Computed values

* sodium nickel boride (NaNi₃B) in P6/mmm, #191: GGA-PBE volume of the conventional unit cell (Z = 2) 116.4 Å³
* CdHgSeTe in R3m: GGA-PBE unit cell volume (hexagonal axes, 12 atoms) 404.6 Å³
* CuAlF6 in R-3: r2SCAN+D3(BJ)-ATM unit cell volume (hexagonal axes) 252.2 Å³, number of formula units Z 3
* TiO₂ (titanium(IV) oxide) in Pmmm, #47: r²SCAN unit cell volume (45 atoms) 500.4 Å³
* yttrium iron nitride (YFeN₂) in P4/nmm, #129: r²SCAN unit cell volume (Z = 2) 109.0 Å³
* C₁₆H₁₃BN₂ in P2₁, #4: r2SCAN+rVV10 volume of the unit cell 584.3 Å³, number of atoms in the cell 64
* lithium potassium lead chloride (LiKPb₂Cl₆) in R3, #146: GGA-PBEsol unit-cell volume (hexagonal axes) 859.6 Å³, number of atoms in the cell 30
* niobium gallium antimonide (NbGaSb) in P4/nmm, #129: r²SCAN cell volume V 115.7 Å³, number of formula units Z 2, volume per atom 19.29 Å³
* F2 La2 Ni1 O3 in C2/c, #15: r2SCAN+U unit cell volume (32 atoms) 430.1 Å³
* chalcopyrite copper indium selenide: PET-OMAD-S (machine-learned potential) cell volume (16 atoms) 385.5 Å³
* Pb3SnSe4 in C2/m: LDA conventional cell volume 426.8 Å³, number of formula units Z 2
* silver magnesium chromium oxide (Ag₂MgCr₂O₈) in Amm2, #38: r²SCAN conventional cell volume (26 atoms) 358.8 Å³, volume per atom 13.80 Å³